With GGA-PBEsol, we obtain for monoclinic Sc4AsS4 (space group C2/m) a unit cell volume of 353.6 Å³ and a number of formula units Z of 2.

Calculations on orthorhombic Sc3As2Se (space group Immm) with r2SCAN meta-GGA yield a conventional cell volume (Z = 2) of 245.5 Å³.

Calculations on cubic Laves phase SrPd2 (space group Fd-3m) with SevenNet-l3i5 (machine-learned potential) yield a conventional cell volume of 501.9 Å³ and a number of atoms in the cell of 24.

With SevenNet-l3i5+D3(BJ) (machine-learned potential), we obtain for orthorhombic K3SbO4 (space group Imm2) a cell volume (16 atoms) of 352.2 Å³.

With r2SCAN+rVV10, we obtain for SnSb2Se3S (space group Immm) a unit cell volume (Z = 2) of 364.6 Å³ and a volume per atom of 26.04 Å³.

Calculations on Ag2HgI4 (space group I-4) with r2SCAN meta-GGA yield a unit cell volume (14 atoms) of 534.4 Å³.

Calculations on tetragonal NiRhCaGe2 (space group I-4m2) with r2SCAN meta-GGA yield a unit cell volume of 171.0 Å³, a number of formula units Z of 2 and a volume per atom of 17.10 Å³.

Calculations on wurtzite ZnTe (space group P63mc) with PBEsol+D3 yield a volume of the conventional unit cell of 112.4 Å³, a number of formula units Z of 2 and a volume per atom of 28.10 Å³.